Simulation summary

Within DFT (r2SCAN), BaSrCuO3 (C2/m) (at 600 K) is found to have a frequency below which phonons contribute 50% of κL in 100 nm grains of 71 cm⁻¹ and a frequency below which phonons contribute 90% of κL in 100 nm grains of 274 cm⁻¹. AlBLi2O4 (P21/c, #14) (at 600 K) was studied in DFT (r2SCAN), where its frequency below which phonons contribute 50% of κL in 100 nm grains equals 84 cm⁻¹ and its frequency below which phonons contribute 90% of κL in 100 nm grains equals 249 cm⁻¹. InO6RhSr3 (R-3c, #167) (at 600 K) was studied in DFT (r2SCAN), where its frequency below which phonons contribute 50% of κL in 100 nm grains equals 80 cm⁻¹ and its frequency below which phonons contribute 90% of κL in 100 nm grains equals 244 cm⁻¹. Cr2GaV (Ama2, #40) (at 300 K) was studied in DFT (r2SCAN), where its frequency below which phonons contribute 50% of κL in 100 nm grains equals 130 cm⁻¹ and its frequency below which phonons contribute 90% of κL in 100 nm grains equals 210 cm⁻¹. LiH2C5O4 (P-1, #2) (at 300 K) was studied in DFT (r2SCAN), where its frequency below which phonons contribute 50% of κL in 100 nm grains equals 56 cm⁻¹. Within DFT (r2SCAN), Cu2P2Th (P-3m1, #164) (at 300 K) is found to have a frequency below which phonons contribute 50% of κL in 100 nm grains of 73 cm⁻¹ and a frequency below which phonons contribute 90% of κL in 100 nm grains of 114 cm⁻¹. GeKLaS4 (P21, #4) (at 300 K) was studied in r2SCAN+rVV10, where its frequency below which phonons contribute 50% of κL in 100 nm grains equals 36 cm⁻¹ and its frequency below which phonons contribute 90% of κL in 100 nm grains equals 173 cm⁻¹. KO3Sb (Fd-3m, #227) (at 300 K) was studied in DFT (r2SCAN), where its frequency below which phonons contribute 50% of κL in 100 nm grains equals 109 cm⁻¹ and its frequency below which phonons contribute 90% of κL in 100 nm grains equals 395 cm⁻¹.